First-principles data

- Cd4MgS4Se (No. 160): PET-OMat-S (machine-learned potential) unit cell volume (hexagonal axes) 787.3 Å³, number of formula units Z 3
- TaNbRu4Rh2 (No. 123): r²SCAN unit cell volume 115.8 Å³, number of atoms in the cell 8
- YSiAs2F13 (No. 1): r²SCAN unit cell volume 232.4 Å³, number of atoms in the cell 17
- ZrTi3O8 (No. 10): PBE unit cell volume 135.2 Å³, number of formula units Z 1, volume per atom 11.27 Å³
- NbV2N (No. 12): PET-OMat-S (machine-learned potential) unit cell volume (Z = 2) 100.9 Å³, volume per atom 12.61 Å³
- BaLaS2F (No. 129): PBEsol unit cell volume 251.3 Å³, number of formula units Z 2, volume per atom 25.13 Å³
- Ba2ZrSnS6 (No. 31): SevenNet-l3i5 (machine-learned potential) unit cell volume 531.8 Å³, number of formula units Z 2
- GaHfTe (No. 129): r²SCAN+D4 unit cell volume 127.3 Å³, number of formula units Z 2